Simulation summary

r²SCAN+rVV10 predicts that C₈H₅BrCl₃N₃ (P2₁/m) has an energy offset between the first and second valence bands of 0.00 eV.
r²SCAN gives RhVO₄ (Cmcm) an energy offset between the first and second valence bands of 0.39 eV.
r²SCAN+rVV10 gives C₁₈H₁₅NO₄ (P1̄) an energy offset between the first and second valence bands of 0.09 eV.
r²SCAN predicts that RaSr(O₂)₂ (C2/m) has an energy offset between the first and second valence bands of 0.43 eV.
r²SCAN predicts that Sr2SiO4 (P21/m) has an energy offset between the first and second valence bands of 0.00 eV.
r²SCAN predicts that Rb₂CeAs₂O₆ (P3̄m1) has an energy offset between the first and second valence bands of 0.07 eV.
r²SCAN gives AgAlSiS₄ (I4̄) an energy offset between the first and second valence bands of 0.38 eV.
r²SCAN predicts that Hg2Mo5O16 (P2/c) has an energy offset between the first and second valence bands of 0.00 eV.
r²SCAN+rVV10 gives C₉H₆S₂ (P1̄) an energy offset between the first and second valence bands of 0.07 eV.
r²SCAN+rVV10 gives LaCeN2I (P21/m) an energy offset between the first and second valence bands of 0.14 eV.
r²SCAN predicts that K₂CeAs₂O₆ (P3̄m1) has an energy offset between the first and second valence bands of 0.08 eV.
r²SCAN predicts that NaSrVS₄ (P2₁/m) has an energy offset between the first and second valence bands of 0.22 eV.
r²SCAN predicts that chalcopyrite BeSnAs₂ has an energy offset between the first and second valence bands of 0.00 eV.
r²SCAN gives Mg₄V₂O₉ (P3̄c1) an energy offset between the first and second valence bands of 0.00 eV.
r²SCAN+rVV10 gives NaAuI₂ (R3̄m) an energy offset between the first and second valence bands of 0.00 eV.
r²SCAN+rVV10 gives BaIn2Te2S2 (Cccm) an energy offset between the first and second valence bands of 0.13 eV.
r²SCAN+rVV10 gives BaHI (P4/nmm) an energy offset between the first and second valence bands of 0.93 eV.
r²SCAN+rVV10 predicts that KGeBr3 (P21/m) has an energy offset between the first and second valence bands of 0.00 eV.
r²SCAN gives Li₄Ge₉O₂₀ (C2) an energy offset between the first and second valence bands of 0.07 eV.
r²SCAN+rVV10 predicts that BaCaSe2 (P4/nmm) has an energy offset between the first and second valence bands of 0.00 eV.
r²SCAN+rVV10 gives CaRe₃(OH)₃S₄·3H₂O (P3̄) an energy offset between the first and second valence bands of 0.00 eV.
r²SCAN+rVV10 gives C₁₁H₁₁N₃O₂S (P1̄) an energy offset between the first and second valence bands of 0.24 eV.
r²SCAN+rVV10 gives Li2SrThSe4 (P2/m) an energy offset between the first and second valence bands of 0.23 eV.
r²SCAN gives GaPO₄ (I4̄) an energy offset between the first and second valence bands of 0.01 eV.